Compound; Symmetry; Functional; Result
ErFeIr; Imma; r²SCAN; "G-modulus 67 GPa; Young's modulus of elasticity 177 GPa"
dicobalt chloride trihydroxide; C2/m; r²SCAN+U; "G-modulus 25.4 GPa; Young's modulus of elasticity 66.8 GPa; Poisson ratio 0.31; theoretical density 3.46 g/cm^3; bulk modulus of elasticity 59.7 GPa; elastic anisotropy (universal index) 0.84"
calcium tin sulfide CaSn₃S₄; Pm; r²SCAN+rVV10; "G-modulus 21 GPa; Young's modulus of elasticity 55 GPa"
Y2Ir2Ga3; C2/m; r²SCAN; "G-modulus 49.5 GPa; Young's modulus of elasticity 130 GPa; Poisson ratio 0.32; theoretical density 9.72 g/cm^3; bulk modulus of elasticity 111 GPa; elastic anisotropy (universal index) 1.1"